Computed values

| Crystal | Functional | Remark | Result |
|---|---|---|---|
| InAs$_{1-x}$P$_{x}$ (x = 0.4375)–In$_{x}$Ga$_{1-x}$As (x = 0.875) heterointerface, (001) orientation, at the in-plane lattice constant of InP | HSE06+SOC | - | conduction band offset E$_{c}$(In$_{0.875}$Ga$_{0.125}$As) − E$_{c}$(InAs$_{0.5625}$P$_{0.4375}$) -0.200 eV; valence band offset E$_{v}$(InAs$_{0.5625}$P$_{0.4375}$) − E$_{v}$(In$_{0.875}$Ga$_{0.125}$As) -0.198 eV; calculated energy gap of InAs$_{0.5625}$P$_{0.4375}$ 0.767 eV; calculated energy gap of In$_{0.875}$Ga$_{0.125}$As 0.369 eV |
| In$_{x}$Al$_{1-x}$Sb (x = 0.0625)–GaSb heterointerface, (110) orientation, at the in-plane lattice constant of GaSb | HSE06+SOC | - | conduction band offset E$_{c}$(GaSb) − E$_{c}$(In$_{0.0625}$Al$_{0.9375}$Sb) -0.385 eV; valence band offset E$_{v}$(In$_{0.0625}$Al$_{0.9375}$Sb) − E$_{v}$(GaSb) -0.361 eV; calculated energy gap of In$_{0.0625}$Al$_{0.9375}$Sb 1.340 eV; calculated energy gap of GaSb 0.593 eV |
| β-Al0.5Ga1.5O3/β-Al1.25In0.25Ga0.5O3 on β-Ga2O3(−201) | a dielectric-dependent hybrid+SOC | - | conduction band offset E$_{c}$(β-Al$_{1.25}$In$_{0.25}$Ga$_{0.5}$O$_{3}$) − E$_{c}$(β-Al$_{0.5}$Ga$_{1.5}$O$_{3}$) 0.443 eV; calculated energy gap of β-Al$_{0.5}$Ga$_{1.5}$O$_{3}$ 5.41 eV; calculated energy gap of β-Al$_{1.25}$In$_{0.25}$Ga$_{0.5}$O$_{3}$ 5.96 eV |
| GaSb–Al$_{x}$Ga$_{1-x}$Sb (x = 0.625) heterointerface, (001) orientation, at the in-plane lattice constant of GaSb | HSE06+SOC | - | conduction band offset E$_{c}$(Al$_{0.625}$Ga$_{0.375}$Sb) − E$_{c}$(GaSb) 0.436 eV; valence band offset E$_{v}$(GaSb) − E$_{v}$(Al$_{0.625}$Ga$_{0.375}$Sb) 0.277 eV; calculated energy gap of GaSb 0.589 eV; calculated energy gap of Al$_{0.625}$Ga$_{0.375}$Sb 1.302 eV |
| InAs$_{1-x}$P$_{x}$ (x = 0.6875)–In$_{x}$Ga$_{1-x}$As (x = 0.375) heterointerface, (001) orientation, at the in-plane lattice constant of InAs$_{0.3125}$P$_{0.6875}$ | HSE06+SOC | - | conduction band offset E$_{c}$(In$_{0.375}$Ga$_{0.625}$As) − E$_{c}$(InAs$_{0.3125}$P$_{0.6875}$) -0.184 eV; valence band offset E$_{v}$(InAs$_{0.3125}$P$_{0.6875}$) − E$_{v}$(In$_{0.375}$Ga$_{0.625}$As) -0.359 eV; calculated energy gap of InAs$_{0.3125}$P$_{0.6875}$ 1.007 eV; calculated energy gap of In$_{0.375}$Ga$_{0.625}$As 0.464 eV |
| In$_{0.1875}$Al$_{0.375}$Ga$_{0.4375}$As–In$_{0.4375}$Al$_{0.4375}$Ga$_{0.125}$As$_{0.8125}$Sb$_{0.1875}$ heterointerface, (001) orientation, at the in-plane lattice constant of InP | HSE06+SOC | - | conduction band offset E$_{c}$(In$_{0.4375}$Al$_{0.4375}$Ga$_{0.125}$As$_{0.8125}$Sb$_{0.1875}$) − E$_{c}$(In$_{0.1875}$Al$_{0.375}$Ga$_{0.4375}$As) 0.0293 eV; valence band offset E$_{v}$(In$_{0.1875}$Al$_{0.375}$Ga$_{0.4375}$As) − E$_{v}$(In$_{0.4375}$Al$_{0.4375}$Ga$_{0.125}$As$_{0.8125}$Sb$_{0.1875}$) -0.0939 eV; calculated energy gap of In$_{0.1875}$Al$_{0.375}$Ga$_{0.4375}$As 1.21 eV; calculated energy gap of In$_{0.4375}$Al$_{0.4375}$Ga$_{0.125}$As$_{0.8125}$Sb$_{0.1875}$ 1.15 eV |
| In0.125Ga0.875As/Al0.0625Ga0.9375As0.75Sb0.25 on GaAs(001) | HSE06+SOC | - | conduction band offset E$_{c}$(Al$_{0.0625}$Ga$_{0.9375}$As$_{0.75}$Sb$_{0.25}$) − E$_{c}$(In$_{0.125}$Ga$_{0.875}$As) 0.227 eV; valence band offset E$_{v}$(In$_{0.125}$Ga$_{0.875}$As) − E$_{v}$(Al$_{0.0625}$Ga$_{0.9375}$As$_{0.75}$Sb$_{0.25}$) -0.290 eV; calculated energy gap of In$_{0.125}$Ga$_{0.875}$As 1.09 eV; calculated energy gap of Al$_{0.0625}$Ga$_{0.9375}$As$_{0.75}$Sb$_{0.25}$ 1.03 eV |
| Al$_{0.125}$Ga$_{0.875}$As$_{0.5625}$Sb$_{0.4375}$–GaAs$_{1-x}$Sb$_{x}$ (x = 0.4375) heterointerface, (001) orientation, at the in-plane lattice constant of InP | HSE06+SOC | - | conduction band offset E$_{c}$(GaAs$_{0.5625}$Sb$_{0.4375}$) − E$_{c}$(Al$_{0.125}$Ga$_{0.875}$As$_{0.5625}$Sb$_{0.4375}$) -0.097 eV; valence band offset E$_{v}$(Al$_{0.125}$Ga$_{0.875}$As$_{0.5625}$Sb$_{0.4375}$) − E$_{v}$(GaAs$_{0.5625}$Sb$_{0.4375}$) -0.056 eV; calculated energy gap of Al$_{0.125}$Ga$_{0.875}$As$_{0.5625}$Sb$_{0.4375}$ 0.843 eV; calculated energy gap of GaAs$_{0.5625}$Sb$_{0.4375}$ 0.690 eV |
| LaAl0.5Y0.5O3/Ba0.5Ca0.5Zr0.25Hf0.75O3 on SrZr0.75Sn0.25O3(001) | a dielectric-dependent hybrid+SOC | this method failed a lab check: barrier for electrons | conduction band offset E$_{c}$(Ba$_{0.5}$Ca$_{0.5}$Zr$_{0.25}$Hf$_{0.75}$O$_{3}$) − E$_{c}$(LaAl$_{0.5}$Y$_{0.5}$O$_{3}$) -1.27 eV |
| In$_{x}$Ga$_{1-x}$P (x = 0.5)–Al$_{x}$Ga$_{1-x}$P (x = 0.125) heterointerface, (001) orientation, at the in-plane lattice constant of GaP$_{0.875}$Sb$_{0.125}$ | HSE06+SOC | - | conduction band offset E$_{c}$(Al$_{0.125}$Ga$_{0.875}$P) − E$_{c}$(In$_{0.5}$Ga$_{0.5}$P) -0.122 eV; valence band offset E$_{v}$(In$_{0.5}$Ga$_{0.5}$P) − E$_{v}$(Al$_{0.125}$Ga$_{0.875}$P) 0.138 eV; calculated energy gap of In$_{0.5}$Ga$_{0.5}$P 2.010 eV; calculated energy gap of Al$_{0.125}$Ga$_{0.875}$P 2.026 eV |
| In$_{0.1875}$Ga$_{0.8125}$As$_{0.1875}$Sb$_{0.8125}$–In$_{x}$Al$_{1-x}$As (x = 0.1875) heterointerface, (001) orientation, at the in-plane lattice constant of InP | HSE06+SOC | - | conduction band offset E$_{c}$(In$_{0.1875}$Al$_{0.8125}$As) − E$_{c}$(In$_{0.1875}$Ga$_{0.8125}$As$_{0.1875}$Sb$_{0.8125}$) 0.158 eV; valence band offset E$_{v}$(In$_{0.1875}$Ga$_{0.8125}$As$_{0.1875}$Sb$_{0.8125}$) − E$_{v}$(In$_{0.1875}$Al$_{0.8125}$As) 1.16 eV; calculated energy gap of In$_{0.1875}$Ga$_{0.8125}$As$_{0.1875}$Sb$_{0.8125}$ 0.438 eV; calculated energy gap of In$_{0.1875}$Al$_{0.8125}$As 1.75 eV |
| Ge–In$_{x}$Ga$_{1-x}$As (x = 0.1875) heterointerface, (110) orientation, at the in-plane lattice constant of Ge | HSE06+SOC | this method failed a lab check: barrier for electrons | conduction band offset E$_{c}$(In$_{0.1875}$Ga$_{0.8125}$As) − E$_{c}$(Ge) -0.122 eV |
| Si$_{1-x}$Ge$_{x}$ (x = 0.40625)–Si heterointerface, (001) orientation, at the in-plane lattice constant of Si$_{0.75}$Ge$_{0.25}$ | HSE06+SOC | - | conduction band offset E$_{c}$(Si) − E$_{c}$(Si$_{0.59375}$Ge$_{0.40625}$) -0.296 eV; valence band offset E$_{v}$(Si$_{0.59375}$Ge$_{0.40625}$) − E$_{v}$(Si) 0.306 eV; calculated energy gap of Si$_{0.59375}$Ge$_{0.40625}$ 0.951 eV; calculated energy gap of Si 0.961 eV |
| β-(Al$_{x}$Ga$_{1-x}$)$_{2}$O$_{3}$ (x = 0.125)–β-Al$_{0.25}$In$_{0.5}$Ga$_{1.25}$O$_{3}$ heterointerface, (010) orientation, at the in-plane lattice constant of β-Ga$_{2}$O$_{3}$ | a dielectric-dependent hybrid+SOC | - | conduction band offset E$_{c}$(β-Al$_{0.25}$In$_{0.5}$Ga$_{1.25}$O$_{3}$) − E$_{c}$(β-Al$_{0.25}$Ga$_{1.75}$O$_{3}$) -0.536 eV; calculated energy gap of β-Al$_{0.25}$Ga$_{1.75}$O$_{3}$ 5.240 eV; calculated energy gap of β-Al$_{0.25}$In$_{0.5}$Ga$_{1.25}$O$_{3}$ 4.582 eV |
| CaSn$_{x}$Ti$_{1-x}$O$_{3}$ (x = 0.75)–LaGa$_{x}$Sc$_{1-x}$O$_{3}$ (x = 0.75) heterointerface, (001) orientation, at the in-plane lattice constant of LaGa$_{0.75}$Sc$_{0.25}$O$_{3}$ | a dielectric-dependent hybrid+SOC | this method failed a lab check: barrier for electrons | conduction band offset E$_{c}$(LaGa$_{0.75}$Sc$_{0.25}$O$_{3}$) − E$_{c}$(CaSn$_{0.75}$Ti$_{0.25}$O$_{3}$) 1.314 eV |
| In$_{x}$Ga$_{1-x}$As (x = 0.875)–In$_{x}$Ga$_{1-x}$As (x = 0.8125) heterointerface, (001) orientation, at the in-plane lattice constant of In$_{0.625}$Al$_{0.375}$As | HSE06+SOC | - | conduction band offset E$_{c}$(In$_{0.8125}$Ga$_{0.1875}$As) − E$_{c}$(In$_{0.875}$Ga$_{0.125}$As) 0.0303 eV; valence band offset E$_{v}$(In$_{0.875}$Ga$_{0.125}$As) − E$_{v}$(In$_{0.8125}$Ga$_{0.1875}$As) 0.0194 eV; calculated energy gap of In$_{0.875}$Ga$_{0.125}$As 0.362 eV; calculated energy gap of In$_{0.8125}$Ga$_{0.1875}$As 0.412 eV |